First-principles data

r2SCAN+rVV10 predicts that monoclinic CsBiSiS4 (P21/c) has a cesium electric field gradient (Vzz) of 5.81 ×10²¹ V/m², an EFG asymmetry parameter η at the Cs site of 0.27, a magnitude of the Cs quadrupole coupling constant of 0.482 MHz, a Cs NQR frequency ν_NQR (highest line) of 0.102 MHz, a bismuth electric field gradient (Vzz) of 8.86 ×10²¹ V/m² and an EFG asymmetry parameter η at the Bi site of 0.05. r2SCAN+rVV10 gives monoclinic TlAgPdBr5 (C2/c) a thallium electric field gradient (Vzz) of 12.4 ×10²¹ V/m², an EFG asymmetry parameter η at the Tl site of 0.05, a silver electric field gradient (Vzz) of -7.09 ×10²¹ V/m² and an EFG asymmetry parameter η at the Ag site of 0.12. r²SCAN predicts that HfTeO5 (C2/c) has a hafnium electric field gradient (Vzz) of -32.5 ×10²¹ V/m², an EFG asymmetry parameter η at the Hf site of 0.20, a magnitude of the Hf quadrupole coupling constant of 2646 MHz, a Hf NQR frequency ν_NQR (highest line) of 565 MHz, a tellurium electric field gradient (Vzz) of 20.8 ×10²¹ V/m² and an EFG asymmetry parameter η at the Te site of 0.60. r²SCAN gives Y4RhIn12 (Im-3m) an yttrium electric field gradient (Vzz) of 3.40 ×10²¹ V/m², an EFG asymmetry parameter η at the Y site of 0.00 and a rhodium electric field gradient (Vzz) of 0.00 ×10²¹ V/m². r²SCAN gives tetragonal ThPt2 (I4/mmm) a thorium electric field gradient (Vzz) of -13.9 ×10²¹ V/m², an EFG asymmetry parameter η at the Th site of 0.00, a magnitude of the Th quadrupole coupling constant of 1049 MHz and a Th NQR frequency ν_NQR (highest line) of 315 MHz. r²SCAN predicts that Nb6SnTe (Pm-3) has a niobium electric field gradient (Vzz) of -4.52 ×10²¹ V/m², an EFG asymmetry parameter η at the Nb site of 0.15, a magnitude of the Nb quadrupole coupling constant of 34.9 MHz, a Nb NQR frequency ν_NQR (highest line) of 5.81 MHz, a tin electric field gradient (Vzz) of 0.00 ×10²¹ V/m² and a tellurium electric field gradient (Vzz) of 0.00 ×10²¹ V/m². r²SCAN predicts that orthorhombic Sc4SnSiN (Cmcm) has a tin electric field gradient (Vzz) of -4.05 ×10²¹ V/m², an EFG asymmetry parameter η at the Sn site of 0.23, a silicon electric field gradient (Vzz) of -1.28 ×10²¹ V/m², an EFG asymmetry parameter η at the Si site of 0.09, a nitrogen electric field gradient (Vzz) of 2.55 ×10²¹ V/m² and an EFG asymmetry parameter η at the N site of 0.00. r²SCAN predicts that monoclinic NiPd2Pt (C2/m) has a nickel electric field gradient (Vzz) of 2.98 ×10²¹ V/m², an EFG asymmetry parameter η at the Ni site of 0.06, a magnitude of the Ni quadrupole coupling constant of 11.7 MHz, a Ni NQR frequency ν_NQR (highest line) of 5.84 MHz and a palladium electric field gradient (Vzz) of 2.03 ×10²¹ V/m². r²SCAN predicts that Ca3Pd2Si4 (C2/m) has a palladium electric field gradient (Vzz) of 5.87 ×10²¹ V/m², an EFG asymmetry parameter η at the Pd site of 0.47, a magnitude of the Pd quadrupole coupling constant of 93.7 MHz and a Pd NQR frequency ν_NQR (highest line) of 27.0 MHz. r²SCAN predicts that tetragonal BaCa2RhIn (P4/mmm) has a rhodium electric field gradient (Vzz) of -14.2 ×10²¹ V/m² and an EFG asymmetry parameter η at the Rh site of 0.00.